We ran HISS on Pt₃SiGe (Cmcm) and found that its cell volume per atom is 15.3 Å³ per atom.
When Sr₂CuZnO₂Se₂ (P3m1) is calculated with r²SCAN, the partial DOS of Sr 4d states at EF per eV and Sr atom is 0.042, the partial DOS of Cu 3d states at EF per eV and Cu atom is 0.96, the partial DOS of Zn 3d states at EF per eV and Zn atom is 0.002, the partial DOS of O 2p states at EF per eV and O atom is 0.24 and the partial DOS of Se 4p states at EF per eV and Se atom is 0.48.
We ran r²SCAN on a pair made of a Mg-for-Si substitution and a Mg-for-Si substitution in beta-Si₃N₄ (P6₃/m) (remark: the host may rearrange around Mg_Si–Mg_Si(-1)) and found that its binding energy Eb for (Mg_Si-Mg_Si)[−1] formed from Mg_Si[−1] + Mg_Si[0] (positive = bound) is 0.50 eV.
When hole-type charge carriers in AgCdGaTe₃ (Cm) is calculated with HSE06+SOC, the maximum S²σ/τ at 300 K for abs(S) ≥ 100 μV/K is 5.4 ×10¹⁰ W/(m K² s).
When La₃ZrO (Pm3̄m) is calculated with r2SCAN+rVV10, the crystal density is 6.69 g cm⁻³, the energy above the convex hull of competing phases is 87 meV per atom and the density of states at the Fermi level is 0.94 per eV per atom.
When NdTaO4 (I-4) is calculated with r²SCAN, the crystal density is 7.64 g cm⁻³ and the energy above the convex hull of competing phases is 116 meV per atom.
We ran BEEF-vdW on MoAlSi (Fdd2) and found that its cell volume per atom is 14.4 Å³ per atom.
When Ta4AlB10 (P6/mmm) is calculated with WC, the electronic density of states near the Fermi level (within about 0.4 eV) is 0.259 states/eV per atom.
When Nb2MoS4Se2 (P-6m2) is calculated with rev-vdW-DF2, the E_f is -1.03 eV atom⁻¹.
We ran r²SCAN on CoNi (P4/nmm) and found that its relative change in magnetic moment per unit volumetric strain, (dM/M)/(dV/V) is 0.52 and its bulk modulus is 219 GPa.
When a cubic PbSe (100)/cubic AgSbF₆ (100) heterostructure is calculated with r2SCAN+rVV10 with HSE06 band edges, the valence band offset of PbSe with respect to AgSbF₆ is 3.11 eV.
We ran r²SCAN on CuZn2MnSe4 (I-42m) and found that its partial DOS of Cu 3d states at EF per eV and Cu atom is 0.68, its partial DOS of Zn 3d states at EF per eV and Zn atom is 0.013, its partial DOS of Mn 3d states at EF per eV and Mn atom is 0.27 and its partial DOS of Se 4p states at EF per eV and Se atom is 0.42.
We ran HSE06+SOC on n-type carriers in Pb₂WO₅ (C2/m) and found that its thermoelectric power at 600 K and a carrier density of 1e+18 cm⁻³ is -612 μV K⁻¹, its thermoelectric power at 600 K and a carrier density of 1e+19 cm⁻³ is -414 μV K⁻¹, its thermoelectric power at 600 K and a carrier density of 1e+20 cm⁻³ is -219 μV K⁻¹ and its thermoelectric power at 600 K and a carrier density of 1e+21 cm⁻³ is -54 μV K⁻¹.
We ran r²SCAN on La4PdPtSi6 (C2) and found that its E_f is -1.00 eV atom⁻¹.
We ran r²SCAN on Li₂ZnHfO₄ (I4̄m2) and found that its spin-orbit-corrected cohesive energy E_coh is 5.37 eV atom⁻¹.
When V₃Ta₂Al (P4/mmm) (cell parameters taken from V₃W₂Al) is calculated with HSE06, the theoretical energy gap is 0.00 eV.
We ran HSE06 on BaYAgS₃ (Cmcm) and found that its theoretical lowest direct bandgap is 2.82 eV and its theoretical band gap including spin-orbit coupling is 2.53 eV.
When Tl2NiF4 (I4/mmm) is calculated with r2SCAN+U, the in-plane (ab) hole effective mass is 1.6 m_0 and the hole effective mass along [001] is 4.7 m_0.
We ran r2SCAN+rVV10 on vacancy-ordered double perovskite Cs₂PtI₆ and found that its density of states effective mass for electrons is 0.74 m_0, its NC (300 K) is 1.6e+19 cm⁻³, its energy distance from the lowest conduction band to the next is 1.14 eV, its hole mass is 1.1 m_0, its hole DOS effective mass is 4.1 m_0 and its effective density of states in the valence band at 300 K is 2.1e+20 cm⁻³.
We ran optB86b-vdW on LuAu₂ (I4/mmm) and found that its lattice constant a is 3.643 angstrom and its unit-cell parameter c is 8.910 angstrom. Experiment gives it a = 3.623, c = 8.875 Å (MoSi2 type).
When FeRh3Pt2 (P4/mmm) is calculated with r²SCAN, the net magnetization is 0.17 T and the spin polarisation at the Fermi level is 17 %.
We ran HSE06 on neutral Pt on the Pd site (14-fold site) in BaPt₄Pd₈ (C2/m) (supercell size: 26 atoms) and found that its electronic density of states near the Fermi level (within about 0.4 eV) is 0.801 states/eV per atom.
We ran r2SCAN+rVV10 on BaGdCuSeS₂ (Cmcm) and found that its density of states effective mass for electrons is 0.77 m_0, its NC (300 K) is 1.7e+19 cm⁻³, its spacing of the two lowest conduction bands in the spin channel of the CBM is 0.39 eV, its hole mass is 0.97 m_0, its hole DOS effective mass is 1.1 m_0 and its effective density of states in the valence band at 300 K is 3e+19 cm⁻³.
When Ba2Sr4Bi3O2 (I4/mmm) is calculated with r2SCAN+rVV10, the worst-axis resistivity scaling figure of merit ρ0 × λ is 287 ×10⁻¹⁶ Ω m².
We ran r²SCAN on Mg₂AlO₂(BO₃) (Pbam) and found that its cell volume per atom is 8.9 Å³ per atom.
We ran HSE06 on LiTiSn₂O₆ (I4/m) and found that its theoretical energy gap is 0.00 eV.
When the (010) facet of BeMo₂O₄ (Pnma) is calculated with r2SCAN+U, the surface energy per unit area is 1.90 J/m².
When Sr₂Bi₂O₂Te₃ (C2/m) is calculated with PBEsol, the theoretical energy gap is 0.80 eV.
We ran r²SCAN on Ba₆Si₂Sb (Immm) and found that its bulk modulus is 18.8 GPa.
We ran r²SCAN on Co₅Ni₃ (Im3̄m) and found that its E_f is 0.09 eV atom⁻¹.
When Y₃IrIn (Fmmm) is calculated with r²SCAN, the electric field gradient (EFG) Vzz at indium nuclei is -1.28 ×10²¹ V/m², the EFG asymmetry (In) is 0.92, the magnitude of e²qQ/h at the In site is 23.9 MHz and the highest-frequency In NQR line is 3.70 MHz.
We ran r2SCAN+rVV10 on tetragonal ZrO₂ (001) deposited on tetragonal WSi₂ (001) (remark: this method missed its lab check) and found that its film k-value (static, out-of-plane) is 21.0.